| Compound | Space group | Case | expt. | Functional | Remark | Surface energy [J/m²] |
|---|---|---|---|---|---|---|
| rock-salt sodium bromide | Fm3̄m | (100) slab, terminated by NaBr over NaBr | NaBr (Fm-3m): surface energy = 0.178 J/m² ((001) face, extrapolated to 0 K, cleavage or contact angle) | r2SCAN+rVV10 | - | 0.24 |
| Mg2CdWO6 | P21 | (11-3) surface | - | r2SCAN | - | 1.22 |
| monoclinic ordered W₀.₅Mo₀.₅O₃ | P2₁ | (102̄) slab | - | r2SCAN+U | - | 0.44 |
| rutile vanadium(IV) oxide | - | (110) slab, terminated by O over V₂O₂ | - | r2SCAN | - | 0.32 |
| cubic Mo₇Tc | Im3̄m | (321) slab | - | r2SCAN | - | 3.17 |
| tetragonal Al₂ScSi | I4̄m2 | (100) slab, slab thickness = 7.7 Å | - | HSE06 | doubtful: it includes the strain energy of another functional's geometry | 1.31 |
| tetragonal AlFe₅Mn₂ | I4/mmm | (100) slab | - | r2SCAN | - | 2.14 |
| TlPbIn9Hf3(BO3)14 | R3 | (0001) surface | - | r2SCAN | may be polar | 0.93 |
| tetragonal B₃Fe₅ | I4/mcm | (105) slab | - | r2SCAN | - | 2.79 |
| Sc5Sb4Se | Immm | (103) surface | - | r2SCAN+rVV10 | - | 0.87 |
| cubic GeNi₆Ti | Fm3̄m | (331) slab, without spin polarization | - | r2SCAN | - | 2.39 |
| trigonal CdSb₂ | P3̄m1 | (0001) slab, slab thickness = 16.4 Å | - | PBEsol | - | 0.85 |